First-principles data

Formula & Symmetry & Method & Result \\
\hline
Rb$_{2}$CaThS$_{4}$ & P2/m, No. 10 & r2SCAN & lattice constant a 7.219 Å; lattice constant b 4.233 Å; lattice constant c 8.028 Å; density 4.058 g/cm³; mean distance to the nearest neighbour 2.942 Å; β of the conventional cell 107.6 ° \\
Bi$_{2}$TiO$_{5}$ & Cmc2$_{1}$, No. 36 & r2SCAN & elastic constant (C44) 35.6 GPa; elastic constant (C55) 35.8 GPa; elastic constant (C66) 58.4 GPa \\